Calculated properties

Task: estimate the r²SCAN result for Lu5ScGa10O24 in I4_122.
Answer: cell volume (160 atoms) 1787 Å³

Task: estimate the PET-OMat-S (machine-learned potential) result for LaPt5P in P4/mmm.
Answer: cell volume 123.0 Å³ and number of formula units Z 1

Q: What does MEAM (force field) give for PtCu3 in Pmmm?
A: The cell volume is 50.80 Å³ and the number of atoms in the cell is 4.

Q: What does MACE-MPA-0+D3(BJ) (machine-learned potential) give for K2LiScCl6 in I4/m?
A: The cell volume is 488.0 Å³ and the number of atoms in the cell is 20.

Task: estimate the HSE result for Li2AgCuF6 in R-3.
Answer: cell volume (hexagonal axes, Z = 3) 378.9 Å³ and volume per atom 12.63 Å³

Q: What does GGA-PBEsol give for ordered Ba0.5Sr0.5HfO3 in Fm-3m?
A: The cell volume (40 atoms) is 561.9 Å³ and the volume per atom is 14.05 Å³.

Q: What does PET-OMat-S (machine-learned potential) give for CoPd in P-6m2?
A: The cell volume (2 atoms) is 26.74 Å³ and the volume per atom is 13.37 Å³.

Q: What does r²SCAN give for GdCoP2 in P4/nmm?
A: The cell volume is 133.6 Å³ and the number of atoms in the cell is 8.

Task: estimate the r2SCAN+rVV10 result for Na2Cd3S6 in C2.
Answer: cell volume (22 atoms) 510.6 Å³

Q: What does optB88-vdW give for pentasilver orthoperiodate (Ag5IO6) in R-3c?
A: The cell volume (hexagonal axes) is 1006 Å³ and the number of atoms in the cell is 72.

Task: estimate the MS1 result for Cs2MnI6 in Fm-3m.
Answer: cell volume 1615 Å³ and number of atoms in the cell 36

Q: What does HSE give for Pb3SrTa2O9 in P-3m1?
A: The cell volume (Z = 1) is 236.0 Å³.

Task: estimate the HSE result for Ba4Mo3O10 in I4/mmm.
Answer: cell volume 485.2 Å³ and number of atoms in the cell 34

Task: estimate the r²SCAN result for beta-strontium dibromide in Fm-3m.
Answer: cell volume (Z = 4) 405.8 Å³

Task: estimate the GFN1-xTB (tight binding) result for ReRu9 in P-6m2.
Answer: cell volume 142.5 Å³, number of formula units Z 1 and volume per atom 14.25 Å³

Task: estimate the r²SCAN result for SrAgAuGe in Amm2.
Answer: cell volume (Z = 4) 375.7 Å³